Gd6TaO12 [R-3] | OFR2 (remark: another spin order may be lower) | net moment per formula unit: 41.00 μB
fergusonite LuNbO$_{4}$ | HSE06 | net moment per formula unit: 0.00 μB
AgMn2SbTe4 [I-42m] | HSE06 (remark: not the ground state) | net moment per formula unit: 10.0 μB
Cs$_{2}$Mo$_{6}$O$_{19}$ [Fm$\bar{3}$m] | r2SCAN | net moment per formula unit: 0.00 μB
PbOs2O6 [R32] | r2SCAN | net moment per formula unit: 0.00 μB
orthorhombic SrFe$_{2}$As$_{2}$ | PBE | net moment per formula unit: 0.00 μB
Ag2FeCuAs2O8 [P-4] | PBEsol (remark: another spin order may be lower) | net moment per formula unit: 5.00 μB
LaPt$_{5}$ [P6/mmm] | r2SCAN | net moment per formula unit: 0.00 μB
Ag$_{2}$ZnO$_{2}$ [P2$_{1}$/c] | r2SCAN | net moment per formula unit: 0.00 μB
Rb$_{2}$Tl$_{2}$HgMn$_{5}$Te$_{8}$ [Pba2] | r2SCAN+rVV10 | net moment per formula unit: 0.00 μB
Ac$_{2}$MnIrO$_{8}$ [P$\bar{1}$] | r2SCAN+U | net moment per formula unit: 0.00 μB
Ca$_{2}$NbO$_{4}$ [Pbam] | r2SCANh | net moment per formula unit: 0.00 μB
Cs$_{4}$Ag$_{3}$CaF$_{12}$ [Im$\bar{3}$m] | r2SCAN | net moment per formula unit: 0.00 μB
MoH$_{2}$ [P6$_{3}$mc] | PBE | net moment per formula unit: 0.00 μB
CoPd$_{5}$ [Cmmm] | HSE06 | net moment per formula unit: 4.14 μB
ScAlO$_{3}$ [R$\bar{3}$c] | PBE | net moment per formula unit: 0.00 μB